Q: What does r2SCAN+rVV10 give for C₁₁H₁₈F₃NO₃ in P2₁/m?
A: The energy above the convex hull is 179 meV/atom, the crystal binding energy relative to isolated atoms is 4.47 eV per atom and the ρ_calc is 1.42 g/cm^3.

Task: estimate the r²SCAN result for La6AuN in R-3.
Answer: saturation magnetisation μ_0M_s 0.086 T and spin polarisation at the Fermi level 2 %

Q: What does r2SCAN+rVV10 give for the (011) surface of CuInTeS in I212121 (ending in Cu over S, from the bulk band edges)?
A: The surface ionization potential is 5.0 eV.

Q: What does r²SCAN give for TiV5Cr6 in Immm?
A: The d ln M/d ln V is 3.10 and the K is 124 GPa.

Task: estimate the r2SCAN with HSE06 band edges result for F on the S site (FS) in Ag₂MgSiS₄ in I4̄ (under the most favorable growth conditions for the defect).
Answer: formation energy at the VBM for charge state +1 0.27 eV and formation energy at the VBM for charge state -1 4.44 eV

Q: What does r2SCAN+rVV10 give for GeTeSe in P2₁/m (at T = 600 K)?
A: The κ_lat is 0.77 W/mK, the isotopically pure κph is 0.77 W/mK, the lattice thermal conductivity including grain-boundary scattering (100 nm grains) is 0.68 W/mK, the lattice contribution to the thermal diffusivity is 0.50 mm²/s, the isochoric heat capacity Cv is 1.53 MJ/(m³ K) and the anharmonic phonon linewidth as a percentage of phonon frequency (weighted by heat capacity) is 7.0.

Q: What does r2SCAN+rVV10 give for KLiPuBr6 in P-31c?
A: The energy above the convex hull is 25 meV/atom, the crystal binding energy relative to isolated atoms is 3.40 eV per atom, the ρ_calc is 4.25 g/cm^3 and the ΔEf with SOC is -1.722 eV per atom.

Q: What does r2SCAN+rVV10 give for Nb₂NiSe₄S₂ in C2/m?
A: The bare plasma frequency ωpl is 1.95 eV, the RMS Fermi velocity is 3.86 ×10⁵ m/s, the ρ·λ is 52.8 ×10⁻¹⁶ Ω m², the lowest Drude plasma frequency is 0.32 eV, the largest principal plasma frequency is 3.16 eV and the ρλ along the most favorable axis is 21.0 ×10⁻¹⁶ Ω m².

Q: What does HSE06 give for orthorhombic LaMnO₃ (remark: The relaxation evened out unequal bonds, which can close an insulator's gap, so this zero is probably false)?
A: The calculated Eg (one spin channel) is 5.21 eV.

Q: What does r²SCAN give for ordered LaRh₂Ge₀.₅Si₁.₅ in P4̄m2?
A: The shear modulus μ is 58.1 GPa, the modulus of elasticity is 154 GPa, the Poisson's ratio ν is 0.33, the ρ_calc is 7.90 g/cm^3, the K is 150 GPa and the universal anisotropy index A^U is 0.09.

Q: What does r²SCAN give for ErPt₂Sn in P6₃/mmc?
A: The interband part of Im ε(ω) at a photon energy of 3 eV is 9.8 and the interband part of Im ε(ω) at a photon energy of 5 eV is 8.7.

Q: What does r2SCAN+rVV10 give for Co(0001) on Zr-ended SrZrO3(010) (orthorhombic perovskite structure) (remark: this method failed a lab check: a work of adhesion's change between two substrates)?
A: The work of separation is 1.45 J/m2, the adhesion energy Wad (capped at twice the metal's surface energy) is 1.45 J/m2 and the angle of contact is 116 degrees.